{"compound": "Zr2Ta2Rh", "space_group": "I4/mmm", "method": "LDA", "volume of the conventional unit cell (Z = 2) [Å³]": 178.1}
{"compound": "Cu3AsS4", "space_group": "Pmc21", "method": "PET-OMAD-S (machine-learned potential)", "unit cell volume (16 atoms) [Å³]": 284.6, "volume per atom [Å³]": 17.79}